Simulation summary

Compound; Symmetry; Theory; Remark; Total magnetic moment per formula unit [Bohr magnetons]
cubic V₂MnSi; Fm3̄m, No. 225; DFT-PBEsol; doubtful; 0.07
LaBeON; I212121; DFT-r2SCAN; -; 0.00
trigonal TiMn₂S₆; P3̄m1, No. 164; DFT-r2SCAN; -; 5.99
rhombohedral CaLu₄Hf₃N₈; R3̄m, No. 166; DFT-r2SCAN; -; 0.00
cubic NpMn₂; Fd3̄m, No. 227; DFT-r2SCAN; -; 1.9
trigonal SnBi₂Sb₂; P3̄m1, No. 164; DFT-r2SCAN; -; 0.00
K4Ag2InAlAs4; C2/m; r2SCAN+rVV10; -; 0.00
hexagonal Mn₄InGaO₇; P6₃/mmc, No. 194; PBE+U; -; 0.00
rhombohedral GaSiTe; R3̄m, No. 166; r2SCAN+D4; -; 0.00
Ho2Sc3Se6; C2/m; r2SCAN+rVV10; 4f moments left out; 0.00
Y3Cu4Si4; Immm; DFT-r2SCAN; -; 0.00
tetragonal PbSnF₄; -; DFT-PBE; -; 0.00
trigonal Rh₃Zn₂Sb; P3̄m1, No. 164; DFT-r2SCAN; -; 0.00
cubic K₄LiPu₃O₁₂; Im3̄m, No. 229; DFT-r2SCAN; -; 3.0
rhombohedral SiTeS; R3̄, No. 148; DFT-r2SCAN; -; 0.00
hexagonal KNiH₃; P6₃/mmc, No. 194; r2SCAN+rVV10; -; 0.00
tetragonal Y₂Mo₂O₅; P4₂/m, No. 84; r2SCAN+U; -; 0.00
tetragonal Ru₄CoAu₄; I4/mmm, No. 139; DFT-PBEsol; another spin order may be lower; 3.27
NaLiMnTa3O8; R3m; DFT-PBE; another spin order may be lower; 2.05
LaVO3; Pm-3m; PBEsol+U; "doubtful; another spin order may be lower"; 0.58
tetragonal MnFe₂CoNi₂; P4mm, No. 99; DFT-PBEsol; another spin order may be lower; 6.67
orthorhombic Fe₃Ni₃Zn₂C₂; Fmmm, No. 69; DFT-HSE06; another spin order may be lower; 8.53
hexagonal ThCo₄B; P6/mmm, No. 191; DFT-r2SCAN; the magnetic order is undecided; 3.36
hexagonal Y₆Pd₂Si; P6̄2m, No. 189; DFT-r2SCAN; -; 0.00